compound	symmetry	system	functional	surface electron affinity χ [eV]
BaNb$_2$V$_2$O$_{11}$	R-3m, #166	(01-12) facet, top layer half a plane of O, then O, from the bulk band edges	DFT-r2SCAN	6.47
In2CrTiF8	No. 2	(1 -1 1)-oriented surface, terminated by a half layer of In2F2, with F, F, F, CrTi, F, F, F and In2F2 beneath, from the bulk band edges	DFT-HSE06	2.61